[r2SCAN+rVV10 with HSE06 band edges] InN(11-20)/BaMg2P2(10-11) heterostructure: VBO (InN relative to BaMg2P2) = -0.44 eV, CBO (InN relative to BaMg2P2) = -1.51 eV
[r²SCAN] Yb-Ni-Ga compound YbNiGa2 in #63 (remark: One compound that might be among its lowest competing phases, Yb2Ni5Ga5 (structure by analogy, space group Pm, with 36 atoms in its primitive cell), went uncalculated, so the energy above the hull may be too low): convex hull distance ΔE_hull = 0.0 meV/atom
[r²SCAN] K3Ca12Bi4Se3I3Br6 in #223: mean atomic volume = 32.9 Å³ per atom
[HSE] magnesium chromium hafnium sulfide (MgCr2HfS6) in #146: computed band-gap energy = 1.48 eV